DFT results

We ran r²SCAN+U on K3La2CeO6 (C2/m, monoclinic) and found that its field gradient Vzz (La) is 18.6 ×10²¹ V/m², its field gradient's asymmetry (La) is 0.00, its quadrupole coupling size (La) is 92.8 MHz and its highest NQR line (La) is 19.9 MHz.
We ran r²SCAN+U on Fr2KMnF6 (I4/mmm, tetragonal) and found that its field gradient Vzz (Fr) is 6.59 ×10²¹ V/m², its field gradient's asymmetry (Fr) is 0.00, its field gradient Vzz (K) is -1.40 ×10²¹ V/m², its field gradient's asymmetry (K) is 0.00, its quadrupole coupling size (K) is 2.04 MHz and its highest NQR line (K) is 1.02 MHz.
When NaAg5F8 (C2, monoclinic) is calculated with r2SCAN meta-GGA, the field gradient Vzz (Na) is -0.75 ×10²¹ V/m², the field gradient's asymmetry (Na) is 0.16, the quadrupole coupling size (Na) is 1.90 MHz and the highest NQR line (Na) is 0.953 MHz.
When VO(OH)2 (C2/c, monoclinic) is calculated with r²SCAN+U+rVV10, the field gradient Vzz (V) is 5.02 ×10²¹ V/m², the field gradient's asymmetry (V) is 0.46, the quadrupole coupling size (V) is 6.31 MHz, the highest NQR line (V) is 1.32 MHz, the field gradient Vzz (H) is 2.78 ×10²¹ V/m² and the field gradient's asymmetry (H) is 0.03.
When LaAuO2 (Immm, orthorhombic) is calculated with r2SCAN meta-GGA, the field gradient Vzz (La) is 18.2 ×10²¹ V/m², the field gradient's asymmetry (La) is 0.27, the quadrupole coupling size (La) is 90.5 MHz, the highest NQR line (La) is 19.2 MHz, the field gradient Vzz (O) is 9.52 ×10²¹ V/m² and the field gradient's asymmetry (O) is 0.04.
When CuAuF5 (C2/c, monoclinic) is calculated with r²SCAN+U+rVV10, the field gradient Vzz (Cu) is -20.0 ×10²¹ V/m², the field gradient's asymmetry (Cu) is 0.32, the quadrupole coupling size (Cu) is 106 MHz and the highest NQR line (Cu) is 54.0 MHz.
When Cd3TeO6 (P21/c) is calculated with r2SCAN meta-GGA, the field gradient Vzz (Te) is 1.31 ×10²¹ V/m² and the field gradient's asymmetry (Te) is 0.82.
When ScAu2Sn (Cmcm, orthorhombic) is calculated with r2SCAN meta-GGA, the field gradient Vzz (Sc) is 2.26 ×10²¹ V/m², the field gradient's asymmetry (Sc) is 0.63, the quadrupole coupling size (Sc) is 12.0 MHz, the highest NQR line (Sc) is 2.47 MHz, the field gradient Vzz (Sn) is -12.4 ×10²¹ V/m² and the field gradient's asymmetry (Sn) is 0.66.
When Ba2LaUS6 (P21/c) is calculated with r²SCAN+rVV10, the field gradient Vzz (Ba) is -5.03 ×10²¹ V/m², the field gradient's asymmetry (Ba) is 0.20, the quadrupole coupling size (Ba) is 28.7 MHz, the highest NQR line (Ba) is 14.5 MHz, the field gradient Vzz (La) is -1.76 ×10²¹ V/m² and the field gradient's asymmetry (La) is 0.86.
We ran r2SCAN meta-GGA on K2F13 (P-1) and found that its field gradient Vzz (K) is 2.58 ×10²¹ V/m², its field gradient's asymmetry (K) is 0.92, its quadrupole coupling size (K) is 3.76 MHz and its highest NQR line (K) is 2.13 MHz.
When K3UNb2O9 (P-3m1, trigonal) is calculated with r²SCAN+U, the field gradient Vzz (Nb) is 0.64 ×10²¹ V/m², the field gradient's asymmetry (Nb) is 0.00, the quadrupole coupling size (Nb) is 4.99 MHz and the highest NQR line (Nb) is 0.831 MHz.
We ran r²SCAN+rVV10 on C10H22N2O (C2/c, monoclinic) and found that its field gradient Vzz (O) is -13.1 ×10²¹ V/m², its field gradient's asymmetry (O) is 0.77, its quadrupole coupling size (O) is 8.10 MHz, its highest NQR line (O) is 2.23 MHz, its field gradient Vzz (N) is -9.46 ×10²¹ V/m² and its field gradient's asymmetry (N) is 0.13.
We ran r²SCAN+rVV10 on Pb3SnTe4 (Pmn21) and found that its field gradient Vzz (Sn) is -4.18 ×10²¹ V/m² and its field gradient's asymmetry (Sn) is 0.24.
When BaScB12 (Fm-3m) is calculated with r2SCAN meta-GGA, the field gradient Vzz (Ba) is 0.00 ×10²¹ V/m², the field gradient Vzz (Sc) is 0.00 ×10²¹ V/m², the field gradient Vzz (B) is -1.17 ×10²¹ V/m², the field gradient's asymmetry (B) is 0.18, the quadrupole coupling size (B) is 1.15 MHz and the highest NQR line (B) is 0.577 MHz.
When KTl2SbCl6 (R3) is calculated with r²SCAN+rVV10, the field gradient Vzz (K) is 1.30 ×10²¹ V/m², the field gradient's asymmetry (K) is 0.00, the quadrupole coupling size (K) is 1.89 MHz, the highest NQR line (K) is 0.946 MHz, the field gradient Vzz (Sb) is -2.34 ×10²¹ V/m² and the field gradient's asymmetry (Sb) is 0.00.
We ran r2SCAN meta-GGA on La3In2Ge (P-3m1, trigonal) and found that its field gradient Vzz (In) is -5.35 ×10²¹ V/m², its field gradient's asymmetry (In) is 0.00, its quadrupole coupling size (In) is 99.9 MHz, its highest NQR line (In) is 16.7 MHz, its field gradient Vzz (Ge) is 8.29 ×10²¹ V/m² and its field gradient's asymmetry (Ge) is 0.00.
We ran r2SCAN meta-GGA on Co5GaAl2B2 (P4/mbm, tetragonal) and found that its field gradient Vzz (Ga) is 1.66 ×10²¹ V/m², its field gradient's asymmetry (Ga) is 0.00, its quadrupole coupling size (Ga) is 6.88 MHz, its highest NQR line (Ga) is 3.44 MHz, its field gradient Vzz (Al) is 1.03 ×10²¹ V/m² and its field gradient's asymmetry (Al) is 0.62.
We ran r2SCAN meta-GGA on Y2ScHfAs4 (P2/m, monoclinic) and found that its field gradient Vzz (Sc) is 0.42 ×10²¹ V/m², its field gradient's asymmetry (Sc) is 0.64, its quadrupole coupling size (Sc) is 2.22 MHz, its highest NQR line (Sc) is 0.455 MHz, its field gradient Vzz (Hf) is 2.51 ×10²¹ V/m² and its field gradient's asymmetry (Hf) is 0.51.
We ran r2SCAN meta-GGA on Hf4Co4Ge7 (I4/mmm, tetragonal) and found that its field gradient Vzz (Co) is -3.45 ×10²¹ V/m², its field gradient's asymmetry (Co) is 0.81, its quadrupole coupling size (Co) is 35.1 MHz and its highest NQR line (Co) is 6.99 MHz.
We ran r2SCAN meta-GGA on SrAu2F8 (Pnnm, orthorhombic) and found that its field gradient Vzz (Sr) is 3.61 ×10²¹ V/m², its field gradient's asymmetry (Sr) is 0.20, its quadrupole coupling size (Sr) is 26.6 MHz and its highest NQR line (Sr) is 4.43 MHz.
We ran r²SCAN+rVV10 on RbNa2PSe4 (P-421c, tetragonal) and found that its field gradient Vzz (Rb) is -2.88 ×10²¹ V/m², its field gradient's asymmetry (Rb) is 0.00, its quadrupole coupling size (Rb) is 9.28 MHz, its highest NQR line (Rb) is 4.64 MHz, its field gradient Vzz (Na) is -0.94 ×10²¹ V/m² and its field gradient's asymmetry (Na) is 0.21.
We ran r2SCAN meta-GGA on TiRhPtGa (I-4m2) and found that its field gradient Vzz (Ti) is -1.14 ×10²¹ V/m², its field gradient's asymmetry (Ti) is 0.00, its quadrupole coupling size (Ti) is 6.80 MHz, its highest NQR line (Ti) is 1.46 MHz, its field gradient Vzz (Rh) is -2.50 ×10²¹ V/m² and its field gradient's asymmetry (Rh) is 0.00.
When Na2AcAlH8 (P2/m, monoclinic) is calculated with r2SCAN meta-GGA, the field gradient Vzz (Al) is 3.20 ×10²¹ V/m², the field gradient's asymmetry (Al) is 0.35, the quadrupole coupling size (Al) is 11.4 MHz and the highest NQR line (Al) is 3.33 MHz.
We ran r2SCAN meta-GGA on RbSr2NpO6 (P21/c, monoclinic) and found that its field gradient Vzz (Rb) is -10.9 ×10²¹ V/m², its field gradient's asymmetry (Rb) is 0.25, its quadrupole coupling size (Rb) is 35.3 MHz, its highest NQR line (Rb) is 17.8 MHz, its field gradient Vzz (Sr) is -6.07 ×10²¹ V/m² and its field gradient's asymmetry (Sr) is 0.96.
We ran r2SCAN meta-GGA on Fe5Co2 (C2/m, monoclinic) and found that its field gradient Vzz (Co) is -1.48 ×10²¹ V/m², its field gradient's asymmetry (Co) is 0.09, its quadrupole coupling size (Co) is 15.0 MHz and its highest NQR line (Co) is 3.22 MHz.
When Sr8AgGa2 (C2/m, monoclinic) is calculated with r2SCAN meta-GGA, the field gradient Vzz (Ag) is 3.92 ×10²¹ V/m², the field gradient's asymmetry (Ag) is 0.81, the field gradient Vzz (Ga) is -4.68 ×10²¹ V/m², the field gradient's asymmetry (Ga) is 0.59, the quadrupole coupling size (Ga) is 19.4 MHz and the highest NQR line (Ga) is 10.2 MHz.
We ran r2SCAN meta-GGA on Ni8PtSi4B2 (I-42m, tetragonal) and found that its field gradient Vzz (Ni) is -2.08 ×10²¹ V/m², its field gradient's asymmetry (Ni) is 0.72, its quadrupole coupling size (Ni) is 8.15 MHz, its highest NQR line (Ni) is 4.41 MHz and its field gradient Vzz (Si) is 3.79 ×10²¹ V/m².
We ran r²SCAN+rVV10 on SrSn2Te4 (Cmcm) and found that its field gradient Vzz (Sr) is 4.09 ×10²¹ V/m², its field gradient's asymmetry (Sr) is 0.07, its quadrupole coupling size (Sr) is 30.2 MHz, its highest NQR line (Sr) is 5.03 MHz, its field gradient Vzz (Sn) is -12.6 ×10²¹ V/m² and its field gradient's asymmetry (Sn) is 0.03.
We ran r²SCAN+rVV10 on Sn3Br5Cl (Cmmm, orthorhombic) and found that its field gradient Vzz (Cl) is -8.90 ×10²¹ V/m², its field gradient's asymmetry (Cl) is 0.54, its quadrupole coupling size (Cl) is 17.6 MHz and its highest NQR line (Cl) is 9.21 MHz.
When Cs3AlF6 (R-3, rhombohedral) is calculated with r2SCAN meta-GGA, the field gradient Vzz (Al) is 0.008 ×10²¹ V/m², the field gradient's asymmetry (Al) is 0.00, the quadrupole coupling size (Al) is 0.028 MHz, the highest NQR line (Al) is 0.008 MHz, the field gradient Vzz (F) is 5.37 ×10²¹ V/m² and the field gradient's asymmetry (F) is 0.04.
When NiMo6Se8 (P1, triclinic) is calculated with r2SCAN meta-GGA, the field gradient Vzz (Ni) is -5.66 ×10²¹ V/m², the field gradient's asymmetry (Ni) is 0.20, the quadrupole coupling size (Ni) is 22.2 MHz and the highest NQR line (Ni) is 11.2 MHz.
We ran r2SCAN meta-GGA on AcMnIO6 (P312) and found that its field gradient Vzz (Mn) is 3.59 ×10²¹ V/m², its field gradient's asymmetry (Mn) is 0.00, its quadrupole coupling size (Mn) is 28.7 MHz, its highest NQR line (Mn) is 8.60 MHz, its field gradient Vzz (Ac) is -20.4 ×10²¹ V/m² and its field gradient's asymmetry (Ac) is 0.00.